1. K2HoWO4(PO4) in Ibca: r2SCAN field gradient Vzz (P) 1.84 ×10²¹ V/m², field gradient's asymmetry (P) 0.11
2. La$_{2}$O$_{7}$Si$_{2}$ in P1, temperature: 300 K: r2SCAN cubic forces at classical thermal displacements percent of harmonic 14, four phonon percent of heat carrying phonons scattering 11, tunnelling percent of conductivity 15
3. GaMn in R$\bar{3}$m: PBEsol+DMFT largest lasting moment of a d shell in the paramagnet 2.936 μB, largest instantaneous moment of a d shell 3.250 μB
4. CsO3Br in R3m: LDA volume 17.0 Å³ per atom
5. GeAs2-type P$_{2}$Si, free carriers (electrons): r2SCAN + SOC Seebeck coefficient at 900 K (doping 1e+18 per cm³) -708 μV/K, Seebeck coefficient at 900 K (doping 1e+19 per cm³) -511 μV/K, Seebeck coefficient at 900 K (doping 1e+20 per cm³) -315 μV/K, Seebeck coefficient at 900 K (doping 1e+21 per cm³) -136 μV/K
6. B19 PdTi: r2SCAN spin moment of Ti 0.69 μB
7. C15 TaV$_{2}$ in Fd$\bar{3}$m: LDA magnetic moment 0.00 μB per atom
8. La$_{3}$N$_{8}$NpP$_{2}$ in P$\bar{3}$m1: r2SCAN electron effective mass 3.70 electron masses
9. FeLi$_{3}$Ni$_{3}$O$_{8}$ in P$\bar{1}$: r2SCAN+U computed least direct gap 0.87 eV
10. Mo$_{2}$N on top of 3C-SiC (001): r2SCAN interface energy 1.06 J/m²
11. CsRb3K2Bi2 in P3m1: r2SCAN+rVV10 nearest neighbours (K–Bi) 3.60 Å, nearest neighbours (Rb–Bi) 3.81 Å, nearest neighbours (Cs–Rb) 3.84 Å, nearest neighbours (Rb–Rb) 3.85 Å
12. amorphous zirconium hafnium oxide (Hf/(Zr+Hf) = 0.44): r2SCAN+rVV10 (remark: a learned potential made the glass; this method failed its lab check; its conductivities tend to be low) Allen-Feldman thermal conductivity (100 K) 0.440 W/(m K), Allen-Feldman thermal conductivity (150 K) 0.627 W/(m K), Allen-Feldman thermal conductivity (200 K) 0.765 W/(m K), Allen-Feldman thermal conductivity (250 K) 0.864 W/(m K), Allen-Feldman thermal conductivity (400 K) 1.02 W/(m K), Allen-Feldman thermal conductivity (500 K) 1.07 W/(m K)
13. InY$_{2}$Zn$_{6}$ in P$\bar{3}$m1: HISS computed band gap 0.00 eV
14. Ca$_{2}$NiZn in R3m: r2SCAN+rVV10 field gradient Vzz (Ni) 1.87 ×10²¹ V/m², field gradient's asymmetry (Ni) 0.00, quadrupole coupling size (Ni) 7.33 MHz, highest NQR line (Ni) 3.67 MHz, field gradient Vzz (Zn) 6.40 ×10²¹ V/m², field gradient's asymmetry (Zn) 0.00
15. Cu$_{2}$Eu$_{2}$GeSi in P$\bar{6}$m2: HSE06 (remark: doubtful: it relaxed to a cell whose proportions differ from the given one's by over 8%) bulk modulus 57 GPa
16. O$_{12}$WY$_{6}$ in R$\bar{3}$, O vacancy defect, crystallographic site 18f, atomic coordinates (0.03, 0.22, 0.4): r2SCAN with HSE06 band edges (remark: further charges may be stable) zero phonon line (hole capture at charge +1) 3.48 eV, relaxation energy (hole capture at charge +1) 0.93 eV, mean phonon energy (hole capture at charge +1) 75 meV, lower bound on the Huang Rhys factor (hole capture at charge +1) 12.4, classical barrier to nonradiative capture (hole capture at charge +1) 1.75 eV, emission peak if radiative (hole capture at charge +1) 2.55 eV
17. Cl$_{2}$NbTe$_{2}$ in C2/m: HSE06+D3(BJ) volume 25.5 Å³ per atom
18. O$_{14}$Rb$_{3}$V$_{5}$ in P31m: r2SCAN highest polar longitudinal frequency 1055 cm-1
19. AgSiTm in P$\bar{6}$2m: r2SCAN + SOC (remark: The undoped crystal's own electrons and holes change the coefficient by 10 μV/K or more up to 10²¹ per cm³ at 300 K, up to 10²¹ at 600 K and up to 10²¹ at 900 K, and the second set's often at heavier doping and lower temperature too. Those values, of which some even have their sign reversed, hang on the overlap, and on giving electrons and holes the same relaxation time. r2SCAN can close a real gap. In the DFT code and without spin-orbit coupling, HSE06 gives these bands no gap) undoped Seebeck coefficient (a, 300 K) -6 μV/K, undoped Seebeck coefficient (a, 600 K) 1 μV/K, undoped Seebeck coefficient (a, 900 K) 13 μV/K, undoped Seebeck coefficient (c, 300 K) -21 μV/K, undoped Seebeck coefficient (c, 600 K) -25 μV/K, undoped Seebeck coefficient (c, 900 K) -20 μV/K
20. Ag$_{3}$Al$_{3}$Hg$_{2}$Te$_{8}$ in P$\bar{4}$: HSE06 computed band gap 1.37 eV
21. As$_{2}$SeTe$_{2}$ in R$\bar{3}$m: r2SCAN+rVV10 energy above hull 2 meV/atom, cohesive energy 2.82 eV/atom, density 6.03 g/cm³, formation energy with spin-orbit coupling -0.046 eV/atom
22. P$_{4}$Sn$_{3}$ in P$\bar{4}$3m, temperature: 300: r2SCAN+rVV10 lattice thermal conductivity along c at 300 K by the Boltzmann equation in r2SCAN 16.32 W/(m K)
23. Ge$_{2}$Te$_{3}$ in P$\bar{3}$1m: rVV10 volume 30.8 Å³ per atom
24. pyrochlore Gd$_{2}$O$_{7}$Sn$_{2}$, neutral Sn vacancy defect, Sn-rich: r2SCAN unrelaxed formation energy 13.10 eV, change of net moment 0.0 μB
25. a-SiNH (atomic ratio Si:N:H = 40:35:25, density 2.564 g/cm³): r2SCAN+rVV10 (remark: a learned potential made the glass) electronic dielectric constant 5.03, static dielectric constant 8.56
26. BaO$_{3}$Zr in R$\bar{3}$c, K replacing Ba, at the chemical potential limit most favorable to the defect: r2SCAN with HSE06 band edges (remark: further charges may be stable) formation energy with Fermi level in mid gap -0.69 eV
27. Ca$_{2}$Fe$_{2}$O$_{7}$ in Imma: r2SCAN+U (remark: without LO-TO splitting) highest zone-center phonon 649 cm⁻¹
28. MgZn2S3 in Cmc21: r2SCAN shifted to the HSE06 gap onset of direct absorption at 1 per μm 3.86 eV, computed onset above band gap 0.03 eV, onset of direct absorption at 10 per μm 4.99 eV, direct absorption at 589 nm 0.00 per μm, efficiency of an ideal solar cell 0.5 μm thick by direct absorption 0.1 %
29. BaMoN$_{2}$O in C222$_{1}$: r2SCAN electron mass (along b) 0.48 m_e, electron mass (along a) 1.7 m_e, electron mass (along c) 2.7 m_e
30. La$_{2}$Mn$_{2}$O$_{7}$Sr in I4/mmm: HSE06 sizes of the largest moments within atomic spheres (Mn) 3.46 μB
31. PSc$_{2}$Sn in R$\bar{3}$m: HSE06 elastic constant C13 56.00 GPa, elastic constant C33 152.2 GPa, elastic constant C44 49.01 GPa, Poisson's ratio (Hill average) 0.269, longitudinal speed of sound in a polycrystal 5.541 km/s, transverse speed of sound in a polycrystal 3.116 km/s
32. Au$_{2}$Ba in P6/mmm: HSE06 + SOC undoped Seebeck coefficient with scattering by density of states (300 K) 8 μV/K, undoped Seebeck coefficient with scattering by density of states (600 K) 14 μV/K, undoped Seebeck coefficient with scattering by density of states (900 K) 17 μV/K